Calculated properties

r²SCAN run on KLuP2O7 in P21/c finished: phonon free energy at 50 K = 85 meV/atom, phonon free energy at 100 K = 83 meV/atom, phonon free energy at 200 K = 72 meV/atom, phonon free energy at 298 K = 54 meV/atom, phonon free energy at 600 K = -33 meV/atom, phonon free energy at 1000 K = -200 meV/atom
r2SCAN+U run on triclinic Mg2MnSbO6 in P1 finished: phonon free energy at 50 K = 73 meV/atom, phonon free energy at 100 K = 72 meV/atom, phonon free energy at 200 K = 66 meV/atom, phonon free energy at 298 K = 54 meV/atom, phonon free energy at 600 K = -20 meV/atom, phonon free energy at 1000 K = -172 meV/atom
r²SCAN run on B2 TiCo finished: phonon free energy at 50 K = 39 meV/atom, phonon free energy at 100 K = 37 meV/atom, phonon free energy at 200 K = 24 meV/atom, phonon free energy at 298 K = 1 meV/atom, phonon free energy at 600 K = -112 meV/atom, phonon free energy at 1000 K = -321 meV/atom
r2SCAN+U run on monoclinic Ba3Zr2MoO9 in C2/m finished: phonon free energy at 50 K = 54 meV/atom, phonon free energy at 100 K = 52 meV/atom, phonon free energy at 200 K = 39 meV/atom, phonon free energy at 298 K = 18 meV/atom, phonon free energy at 600 K = -84 meV/atom, phonon free energy at 1000 K = -277 meV/atom
r2SCAN+rVV10 run on cubic copper tantalum telluride in P-43m finished: phonon free energy at 50 K = 23 meV/atom, phonon free energy at 100 K = 18 meV/atom, phonon free energy at 200 K = -7 meV/atom, phonon free energy at 298 K = -43 meV/atom, phonon free energy at 600 K = -197 meV/atom, phonon free energy at 1000 K = -462 meV/atom
r²SCAN run on cubic Be4TeO7 in F-43m finished: phonon free energy at 50 K = 105 meV/atom, phonon free energy at 100 K = 104 meV/atom, phonon free energy at 200 K = 101 meV/atom, phonon free energy at 298 K = 93 meV/atom, phonon free energy at 600 K = 42 meV/atom, phonon free energy at 1000 K = -77 meV/atom
r2SCAN+rVV10 run on orthorhombic MnThTe3 in Cmcm finished: phonon free energy at 50 K = 18 meV/atom, phonon free energy at 100 K = 11 meV/atom, phonon free energy at 200 K = -19 meV/atom, phonon free energy at 298 K = -60 meV/atom, phonon free energy at 600 K = -230 meV/atom, phonon free energy at 1000 K = -516 meV/atom
r2SCAN+U run on orthorhombic Na2NiInF7 in Pnma finished: phonon free energy at 50 K = 47 meV/atom, phonon free energy at 100 K = 45 meV/atom, phonon free energy at 200 K = 32 meV/atom, phonon free energy at 298 K = 10 meV/atom, phonon free energy at 600 K = -98 meV/atom, phonon free energy at 1000 K = -298 meV/atom
r2SCAN+U run on NiSeO4·H2O in C2/c finished: phonon free energy at 50 K = 129 meV/atom, phonon free energy at 100 K = 128 meV/atom, phonon free energy at 200 K = 121 meV/atom, phonon free energy at 298 K = 108 meV/atom, phonon free energy at 600 K = 38 meV/atom, phonon free energy at 1000 K = -101 meV/atom
r²SCAN run on orthorhombic GeRuS in Pmn2_1 finished: phonon free energy at 50 K = 46 meV/atom, phonon free energy at 100 K = 44 meV/atom, phonon free energy at 200 K = 33 meV/atom, phonon free energy at 298 K = 12 meV/atom, phonon free energy at 600 K = -93 meV/atom, phonon free energy at 1000 K = -289 meV/atom
r²SCAN run on monoclinic Ba2CaCu3F14 in C2/c finished: phonon free energy at 50 K = 48 meV/atom, phonon free energy at 100 K = 45 meV/atom, phonon free energy at 200 K = 32 meV/atom, phonon free energy at 298 K = 10 meV/atom, phonon free energy at 600 K = -98 meV/atom, phonon free energy at 1000 K = -299 meV/atom
r2SCAN+rVV10 run on rhombohedral As2Te2Se in R-3m finished: phonon free energy at 50 K = 18 meV/atom, phonon free energy at 100 K = 11 meV/atom, phonon free energy at 200 K = -18 meV/atom, phonon free energy at 298 K = -59 meV/atom, phonon free energy at 600 K = -228 meV/atom, phonon free energy at 1000 K = -513 meV/atom